Simulation summary

We ran r2SCAN with HSE06 band edges on a vacancy on the silver sublattice in LaAg3P2S8 (space group #15) (Wyckoff position 8f (0.15, 0.11, 0.77), at the chemical potential limit most favorable to the defect) (remark: further charges may be stable) and found that its formation energy with the Fermi level at midgap is -0.44 eV. We ran r2SCAN with HSE06 band edges on Li on Sr's site in SrSnV2O8 (space group C2/c) (in the growth that favours it most) (remark: further charges may be stable) and found that its formation energy with the Fermi level at midgap is 1.28 eV. When N on Te's site in ZnTe (space group F-43m) (in the growth that favours it most) is calculated with r2SCAN+rVV10 with HSE06 band edges, the formation energy with the Fermi level at midgap is 1.56 eV. When a chromium substitutional on tin in distrontium stannate (space group #64) (at the chemical potential limit most favorable to the defect) is calculated with r2SCAN with HSE06 band edges, the formation energy with the Fermi level at midgap is 0.28 eV. When a nitrogen substitutional on sulfur in gallium monosulfide (space group #187) (2i site, fractional coordinates 2/3, 1/3, 0.15, growth regime where this defect forms most readily) is calculated with r2SCAN+rVV10 with HSE06 band edges, the formation energy with the Fermi level at midgap is 1.48 eV. We ran r2SCAN with HSE06 band edges on Sn on Bi's site in tetragonal zircon BiVO4 (space group I41/amd) (in the growth that favours it most) and found that its formation energy with the Fermi level at midgap is 1.14 eV. When a vacancy on the oxygen sublattice in In6MoO12 (space group #148) (Wyckoff position 18f (0.02, 0.18, 0.88), at the chemical potential limit most favorable to the defect) is calculated with r2SCAN with HSE06 band edges (remark: further charges may be stable), the formation energy with the Fermi level at midgap is -1.38 eV. We ran r2SCAN with HSE06 band edges on a nickel substitutional on vanadium in LaV2O6(IO3) (space group #57) (Wyckoff position 4c at (0.47, 0.25, 0), chemical potentials set by the host's decomposition phases) and found that its formation energy with the Fermi level at midgap is 2.18 eV.